[DFT (r2SCAN)] BaEu2Ti2O7 (I4/mmm, No. 139): electron density of states mass = 4.9 m_e, effective density of conduction states at 300 K = 2.8e+20 per cm³, distance to the next conduction band of its spin = 0.00 eV, hole mass = 31 m_e, hole density of states mass = 23 m_e, effective density of valence states at 300 K = 2.8e+21 per cm³